{"compound": "Bi5Gd9O5", "space_group": "No. 85", "method": "r2SCAN meta-GGA", "magnitude of m_s(Gd) with SOC [μ_B]": 6.85}
{"compound": "BaBi3Fe3O16Sr6", "space_group": "No. 107", "method": "r2SCAN+U", "magnitude of m_s(Fe) with SOC [μ_B]": 3.72}
{"compound": "Mn3Pt12Sb", "space_group": "No. 123", "method": "r2SCAN meta-GGA", "magnitude of m_s(Mn) with SOC [μ_B]": 4.08}
{"compound": "Hf3Pd12V", "space_group": "No. 123", "method": "r2SCAN meta-GGA", "magnitude of m_s(V) with SOC [μ_B]": 1.89, "net spin magnetic moment including spin–orbit interaction [μB per formula unit]": 1.76}